* Cs4Mn2PdF12 (I41/amd): r2SCAN+U rms thermal displacement of Cs atoms parallel to c at 298 K 0.152 Å, root mean square atomic displacement (Cs, ⊥ c, 298 K) 0.133 Å, rms thermal displacement of Mn atoms parallel to c at 298 K 0.120 Å, root mean square atomic displacement (Mn, ⊥ c, 298 K) 0.116 Å, rms thermal displacement of Pd atoms parallel to c at 298 K 0.110 Å, root mean square atomic displacement (Pd, ⊥ c, 298 K) 0.096 Å
* RbLi2Ga2(BO3)3 (P2/c): r²SCAN O rms displacement from equilibrium along a, ⟨u_a²⟩^(1/2), at 298 K 0.130 Å, rms displacement of O along the b axis at 298 K 0.091 Å, rms thermal displacement of O atoms parallel to c at 298 K 0.108 Å
* lautite (CuAsS): r²SCAN S rms displacement from equilibrium along a, ⟨u_a²⟩^(1/2), at 298 K 0.091 Å, rms displacement of S along the b axis at 298 K 0.099 Å, rms thermal displacement of S atoms parallel to c at 298 K 0.093 Å
* Ca3Al2As4 (Pnnm): r²SCAN Ca rms displacement from equilibrium along a, ⟨u_a²⟩^(1/2), at 298 K 0.129 Å, rms displacement of Ca along the b axis at 298 K 0.098 Å, rms thermal displacement of Ca atoms parallel to c at 298 K 0.092 Å, Al rms displacement from equilibrium along a, ⟨u_a²⟩^(1/2), at 298 K 0.097 Å, rms displacement of Al along the b axis at 298 K 0.087 Å, rms thermal displacement of Al atoms parallel to c at 298 K 0.090 Å
* AlSe (aluminum monoselenide) (P-6m2): r2SCAN+rVV10 rms thermal displacement of Al atoms parallel to c at 298 K 0.119 Å, root mean square atomic displacement (Al, ⊥ c, 298 K) 0.115 Å, rms thermal displacement of Se atoms parallel to c at 298 K 0.136 Å, root mean square atomic displacement (Se, ⊥ c, 298 K) 0.102 Å
* SrIrO4 (Pbcm): r²SCAN O rms displacement from equilibrium along a, ⟨u_a²⟩^(1/2), at 298 K 0.081 Å, rms displacement of O along the b axis at 298 K 0.086 Å, rms thermal displacement of O atoms parallel to c at 298 K 0.085 Å
* CaTi5O11 (Pnma): r²SCAN O rms displacement from equilibrium along a, ⟨u_a²⟩^(1/2), at 298 K 0.079 Å, rms displacement of O along the b axis at 298 K 0.088 Å, rms thermal displacement of O atoms parallel to c at 298 K 0.088 Å
* Ni4Ir (I4/m): r²SCAN rms thermal displacement of Ni atoms parallel to c at 298 K 0.065 Å, root mean square atomic displacement (Ni, ⊥ c, 298 K) 0.066 Å, rms thermal displacement of Ir atoms parallel to c at 298 K 0.058 Å, root mean square atomic displacement (Ir, ⊥ c, 298 K) 0.057 Å
* BeCdGe2As4 (I-4): r²SCAN rms thermal displacement of As atoms parallel to c at 298 K 0.089 Å, root mean square atomic displacement (As, ⊥ c, 298 K) 0.089 Å
* LiCaBi (Pnma): r2SCAN+rVV10 Li rms displacement from equilibrium along a, ⟨u_a²⟩^(1/2), at 298 K 0.156 Å, rms displacement of Li along the b axis at 298 K 0.126 Å, rms thermal displacement of Li atoms parallel to c at 298 K 0.127 Å, Ca rms displacement from equilibrium along a, ⟨u_a²⟩^(1/2), at 298 K 0.106 Å, rms displacement of Ca along the b axis at 298 K 0.110 Å, rms thermal displacement of Ca atoms parallel to c at 298 K 0.119 Å
* K2SnO2 (P212121): r²SCAN O rms displacement from equilibrium along a, ⟨u_a²⟩^(1/2), at 298 K 0.126 Å, rms displacement of O along the b axis at 298 K 0.114 Å, rms thermal displacement of O atoms parallel to c at 298 K 0.139 Å
* Mn(SeO3)2 (manganese(IV) selenite) (P21/c): r2SCAN+U Mn rms displacement from equilibrium along a, ⟨u_a²⟩^(1/2), at 298 K 0.066 Å, rms displacement of Mn along the b axis at 298 K 0.081 Å, rms thermal displacement of Mn atoms parallel to c at 298 K 0.073 Å, Se rms displacement from equilibrium along a, ⟨u_a²⟩^(1/2), at 298 K 0.078 Å, rms displacement of Se along the b axis at 298 K 0.090 Å, rms thermal displacement of Se atoms parallel to c at 298 K 0.083 Å
* Pt2Al3 (P-3m1): r²SCAN rms thermal displacement of Pt atoms parallel to c at 298 K 0.060 Å, root mean square atomic displacement (Pt, ⊥ c, 298 K) 0.064 Å, rms thermal displacement of Al atoms parallel to c at 298 K 0.079 Å, root mean square atomic displacement (Al, ⊥ c, 298 K) 0.075 Å
* CaMnSbO6 (P-31c): r2SCAN+U rms thermal displacement of O atoms parallel to c at 298 K 0.101 Å, root mean square atomic displacement (O, ⊥ c, 298 K) 0.088 Å
* Ba3LaInSe6 (R-3c): r2SCAN+rVV10 rms thermal displacement of Se atoms parallel to c at 298 K 0.098 Å, root mean square atomic displacement (Se, ⊥ c, 298 K) 0.106 Å
* Na2ZnO2 (P21/c): r²SCAN Na rms displacement from equilibrium along a, ⟨u_a²⟩^(1/2), at 298 K 0.119 Å, rms displacement of Na along the b axis at 298 K 0.109 Å, rms thermal displacement of Na atoms parallel to c at 298 K 0.114 Å, Zn rms displacement from equilibrium along a, ⟨u_a²⟩^(1/2), at 298 K 0.090 Å, rms displacement of Zn along the b axis at 298 K 0.085 Å, rms thermal displacement of Zn atoms parallel to c at 298 K 0.096 Å
* Cs3RbCl4 (Cmmm): r2SCAN+rVV10 Cl rms displacement from equilibrium along a, ⟨u_a²⟩^(1/2), at 298 K 0.185 Å, rms displacement of Cl along the b axis at 298 K 0.188 Å, rms thermal displacement of Cl atoms parallel to c at 298 K 0.186 Å
* Ag3Hg2In3Te8 (P-4): r2SCAN+rVV10 rms thermal displacement of Ag atoms parallel to c at 298 K 0.184 Å, root mean square atomic displacement (Ag, ⊥ c, 298 K) 0.190 Å, rms thermal displacement of Hg atoms parallel to c at 298 K 0.208 Å, root mean square atomic displacement (Hg, ⊥ c, 298 K) 0.196 Å, rms thermal displacement of In atoms parallel to c at 298 K 0.135 Å, root mean square atomic displacement (In, ⊥ c, 298 K) 0.140 Å
* NiP2O6 (C2/c): r2SCAN+U O rms displacement from equilibrium along a, ⟨u_a²⟩^(1/2), at 298 K 0.095 Å, rms displacement of O along the b axis at 298 K 0.098 Å, rms thermal displacement of O atoms parallel to c at 298 K 0.096 Å
* Cu2CdSiS4 (I-42m): r²SCAN rms thermal displacement of S atoms parallel to c at 298 K 0.095 Å, root mean square atomic displacement (S, ⊥ c, 298 K) 0.094 Å
* LiFeGe2O6 (C2/c): r2SCAN+U Ge rms displacement from equilibrium along a, ⟨u_a²⟩^(1/2), at 298 K 0.068 Å, rms displacement of Ge along the b axis at 298 K 0.072 Å, rms thermal displacement of Ge atoms parallel to c at 298 K 0.073 Å, O rms displacement from equilibrium along a, ⟨u_a²⟩^(1/2), at 298 K 0.083 Å, rms displacement of O along the b axis at 298 K 0.086 Å, rms thermal displacement of O atoms parallel to c at 298 K 0.083 Å
* alpha-Ga4GeO8: r²SCAN O rms displacement from equilibrium along a, ⟨u_a²⟩^(1/2), at 298 K 0.076 Å, rms displacement of O along the b axis at 298 K 0.064 Å, rms thermal displacement of O atoms parallel to c at 298 K 0.076 Å
* Li2CeBr6 (P-31m): r2SCAN+rVV10 rms thermal displacement of Li atoms parallel to c at 298 K 0.236 Å, root mean square atomic displacement (Li, ⊥ c, 298 K) 0.183 Å, rms thermal displacement of Ce atoms parallel to c at 298 K 0.155 Å, root mean square atomic displacement (Ce, ⊥ c, 298 K) 0.121 Å, rms thermal displacement of Br atoms parallel to c at 298 K 0.157 Å, root mean square atomic displacement (Br, ⊥ c, 298 K) 0.154 Å
* SrMn2(P2O7)2 (P-1): r2SCAN+U Sr rms displacement from equilibrium along a, ⟨u_a²⟩^(1/2), at 298 K 0.121 Å, rms displacement of Sr along the b axis at 298 K 0.094 Å, rms thermal displacement of Sr atoms parallel to c at 298 K 0.110 Å, Mn rms displacement from equilibrium along a, ⟨u_a²⟩^(1/2), at 298 K 0.070 Å, rms displacement of Mn along the b axis at 298 K 0.074 Å, rms thermal displacement of Mn atoms parallel to c at 298 K 0.075 Å
* Ba6ZnRu2O12 (C2/m): r²SCAN Ru rms displacement from equilibrium along a, ⟨u_a²⟩^(1/2), at 298 K 0.060 Å, rms displacement of Ru along the b axis at 298 K 0.060 Å, rms thermal displacement of Ru atoms parallel to c at 298 K 0.062 Å, O rms displacement from equilibrium along a, ⟨u_a²⟩^(1/2), at 298 K 0.093 Å, rms displacement of O along the b axis at 298 K 0.093 Å, rms thermal displacement of O atoms parallel to c at 298 K 0.088 Å
* MAX-phase Mo2GaC: r²SCAN rms thermal displacement of Mo atoms parallel to c at 298 K 0.064 Å, root mean square atomic displacement (Mo, ⊥ c, 298 K) 0.059 Å, rms thermal displacement of Ga atoms parallel to c at 298 K 0.059 Å, root mean square atomic displacement (Ga, ⊥ c, 298 K) 0.093 Å, rms thermal displacement of C atoms parallel to c at 298 K 0.077 Å, root mean square atomic displacement (C, ⊥ c, 298 K) 0.064 Å
* NiTe (nickel(II) telluride) (R-3m): r2SCAN+rVV10 rms thermal displacement of Ni atoms parallel to c at 298 K 0.095 Å, root mean square atomic displacement (Ni, ⊥ c, 298 K) 0.103 Å, rms thermal displacement of Te atoms parallel to c at 298 K 0.099 Å, root mean square atomic displacement (Te, ⊥ c, 298 K) 0.101 Å
* BeSnAsP (Cc): r²SCAN Be rms displacement from equilibrium along a, ⟨u_a²⟩^(1/2), at 298 K 0.095 Å, rms displacement of Be along the b axis at 298 K 0.096 Å, rms thermal displacement of Be atoms parallel to c at 298 K 0.093 Å, Sn rms displacement from equilibrium along a, ⟨u_a²⟩^(1/2), at 298 K 0.083 Å, rms displacement of Sn along the b axis at 298 K 0.084 Å, rms thermal displacement of Sn atoms parallel to c at 298 K 0.084 Å
* Cu3VTe2Se2 (Cmm2): r²SCAN Te rms displacement from equilibrium along a, ⟨u_a²⟩^(1/2), at 298 K 0.096 Å, rms displacement of Te along the b axis at 298 K 0.108 Å, rms thermal displacement of Te atoms parallel to c at 298 K 0.105 Å, Se rms displacement from equilibrium along a, ⟨u_a²⟩^(1/2), at 298 K 0.105 Å, rms displacement of Se along the b axis at 298 K 0.099 Å, rms thermal displacement of Se atoms parallel to c at 298 K 0.103 Å
* Hf2N2Se (P63/mmc): r²SCAN rms thermal displacement of Hf atoms parallel to c at 298 K 0.059 Å, root mean square atomic displacement (Hf, ⊥ c, 298 K) 0.057 Å, rms thermal displacement of N atoms parallel to c at 298 K 0.066 Å, root mean square atomic displacement (N, ⊥ c, 298 K) 0.068 Å, rms thermal displacement of Se atoms parallel to c at 298 K 0.066 Å, root mean square atomic displacement (Se, ⊥ c, 298 K) 0.067 Å
* BaZnSi3O8 (P-1): r²SCAN Si rms displacement from equilibrium along a, ⟨u_a²⟩^(1/2), at 298 K 0.084 Å, rms displacement of Si along the b axis at 298 K 0.074 Å, rms thermal displacement of Si atoms parallel to c at 298 K 0.082 Å, O rms displacement from equilibrium along a, ⟨u_a²⟩^(1/2), at 298 K 0.121 Å, rms displacement of O along the b axis at 298 K 0.109 Å, rms thermal displacement of O atoms parallel to c at 298 K 0.114 Å
* Sr6CdSn(BO3)6 (R-3): r²SCAN rms thermal displacement of Sr atoms parallel to c at 298 K 0.086 Å, root mean square atomic displacement (Sr, ⊥ c, 298 K) 0.091 Å, rms thermal displacement of Cd atoms parallel to c at 298 K 0.078 Å, root mean square atomic displacement (Cd, ⊥ c, 298 K) 0.086 Å, rms thermal displacement of Sn atoms parallel to c at 298 K 0.062 Å, root mean square atomic displacement (Sn, ⊥ c, 298 K) 0.067 Å